Within r2SCAN and r2SCAN+rVV10, C3H5NO2SZn (space group P212121) (remark: signs depend on the cell's orientation) is found to have a purely electronic Pockels coefficient r41 of -0.19 pm/V, a purely electronic Pockels coefficient r52 of -0.19 pm/V and a purely electronic Pockels coefficient r63 of -0.20 pm/V.
NdRuSi (space group P4/nmm) was studied in r²SCAN, where its modulus of rigidity equals 50.0 GPa, its Young modulus equals 125 GPa, its Poisson's ratio ν equals 0.26, its density equals 7.34 g/cm^3, its hydrostatic bulk modulus equals 77.4 GPa and its universal elastic anisotropy (AU) equals 1.6.
TiNbAu6 (space group C2/m) was studied in r²SCAN, where its first-neighbor distance r(Ti–Au) equals 2.82 angstrom, its NN Au–Au separation equals 2.84 angstrom and its first-neighbor distance r(Nb–Au) equals 2.85 angstrom.
Within r²SCAN, Sc3Hf3NbN8 (space group R-3m) is found to have a ρλ figure of merit along the worst transport axis of 18.4 ×10⁻¹⁶ Ω m².
C49 ZrSi2(010) grown on hexagonal ZnO(10-10) was studied in r2SCAN+rVV10 (remark: this method failed a lab check: work of separation), where its work of separation equals 2.10 J/m^2.
Within r²SCAN, Zr3NiS (space group Pnma) is found to have a reflectance (λ = 450 nm) of 50 %, a reflectance (λ = 550 nm) of 52 %, a reflectance (λ = 633 nm) of 54 % and a reflectance (λ = 650 nm) of 54 %.
Within r2SCAN+rVV10, MnNb3Te6 (space group P6322) is found to have a size of the spin moment per manganese atom with spin-orbit interaction included of 4.19 μB.
Within r²SCAN, Hf3ZrC2Sb2 (space group P3m1) is found to have a ΔHf of -0.8 eV atom⁻¹.
Within r²SCAN, HoSe2 (space group P4/nmm) is found to have a NN Se–Se separation of 2.86 angstrom and a first-neighbor distance r(Ho–Se) of 2.94 angstrom.
Holes in SrLaAsTe (space group R3m) was studied in r2SCAN + spin-orbit coupling (remark: The undoped crystal's own electrons and holes change the coefficient by 10 μV/K or more up to 10¹⁸ per cm³ at 900 K, and the second set's often at heavier doping and lower temperature too. Those values hang on the gap, and on giving electrons and holes the same relaxation time. r2SCAN usually makes a gap too narrow. HSE06 gives these bands a gap of 1.12 eV), where its maximum PF/τ at 300 K equals 4.9 ×10¹⁰ W/(m K² s), its maximum PF/τ at 600 K equals 18 ×10¹⁰ W/(m K² s) and its maximum PF/τ at 900 K equals 34 ×10¹⁰ W/(m K² s).
Within r2SCAN+rVV10, Bi8S9 (space group R-3m) is found to have a bulk modulus B of 35 GPa.
Within r²SCAN, CsSbO2 (space group C2/c) is found to have an avg. on-site spring constant k of Cs of 34 N/m, an avg. on-site spring constant k of Sb of 334 N/m and an avg. on-site spring constant k of O of 165 N/m.
Within HSE06 + spin-orbit coupling, Sr4Bi2O (space group P21/m) is found to have an intrinsic Seebeck coefficient at 300 K with DOS scattering of -247 μV K⁻¹, an intrinsic Seebeck coefficient at 600 K with DOS scattering of -140 μV K⁻¹ and an intrinsic Seebeck coefficient at 900 K with DOS scattering of -100 μV K⁻¹.
Within r²SCAN, SrCr2B6 (space group Immm) is found to have an avg. Bader vol. (Sr) of 14.9 Å^3, an avg. Bader vol. (Cr) of 8.9 Å^3 and an avg. Bader vol. (B) of 9.0 Å^3.
ZrCuSiAs-type LaZnAsO (space group P4/nmm) was studied in r²SCAN, where its avg. Bader vol. (La) equals 19.9 Å^3, its avg. Bader vol. (Zn) equals 14.3 Å^3, its avg. Bader vol. (As) equals 28.6 Å^3 and its avg. Bader vol. (O) equals 13.4 Å^3.
Within r²SCAN, MgTi3N (space group Pm-3m) is found to have a reflectance (λ = 450 nm) of 44 %, a reflectance (λ = 550 nm) of 57 %, a reflectance (λ = 633 nm) of 54 % and a reflectance (λ = 650 nm) of 52 %.
Within r²SCAN, Y3NiGa3Ge2 (space group P-62m) is found to have a theoretical Eg of 0.0 eV.
Within PET-OMat-S (machine-learned potential), CoIn2Ni2 (space group I4mm) is found to have a VRH shear modulus G of 36.29 GPa, a Young's modulus (Voigt–Reuss–Hill average) of 99.15 GPa, an elastic stiffness coefficient c11 of 140.2 GPa, an elastic stiffness coefficient c12 of 116.3 GPa, an elastic stiffness coefficient c13 of 113.3 GPa and an elastic stiffness coefficient c33 of 144.0 GPa.
Within r²SCAN, Ba2(NO3)(OH)3 (space group P-62m) is found to have an electron occupation of the 2p subshell per oxygen atom of 4.9 and a mean energy of the filled oxygen 2p states measured from the valence band edge of -2.34 eV.
Within CHGNet 0.3.0 (machine-learned potential), L12 TiIr3 (space group Pm-3m) is found to have a lowest q = 0 optical phonon frequency ν_opt (minus sign if imaginary) of 54.60 1/cm.
HgZn5S6 (space group C222) was studied in PET-MAD-S 1.6 (machine-learned potential), where its lowest q = 0 optical phonon frequency ν_opt (minus sign if imaginary) equals 42.02 1/cm, its mean phonon thermal conductivity κph at a temperature of 300 K equals 3.178 W m-1 K-1 and its κl,avg (300 K, no isotope scattering) equals 3.265 W m-1 K-1.
PbAl4O7 (space group Pmn21) was studied in r2SCAN shifted to the HSE06 gap + spin-orbit coupling, where its zero-frequency electronic refractive index equals 1.74, its high-frequency dielectric constant equals 3.03, its optical constant n at 589 nm equals 1.77, its birefringence in the long-wavelength limit equals 0.021, its refractive-index anisotropy at 589 nm equals 0.024 and its Vd equals 35.
Mobile electrons in Cu2CdGeTe2Se2 (space group C2) was studied in HSE06 + spin-orbit coupling, where its Seebeck coefficient at 300 K and a carrier concentration of 1e+18 cm⁻³ equals -212 μV K⁻¹, its Seebeck coefficient at 300 K and a carrier concentration of 1e+19 cm⁻³ equals -100 μV K⁻¹ and its Seebeck coefficient at 300 K and a carrier concentration of 1e+20 cm⁻³ equals -59 μV K⁻¹.
Y5RuCu4 (space group P4/mmm) was studied in r²SCAN, where its plasma energy ħω_p equals 4.35 eV, its Fermi-surface rms average of vF equals 4.92 ×10⁵ m/s, its ρλ equals 13.7 ×10⁻¹⁶ Ω m², its min. plasma freq. equals 4.11 eV, its ωp,max equals 4.46 eV and its resistivity–mean free path product along the best axis equals 12.3 ×10⁻¹⁶ Ω m².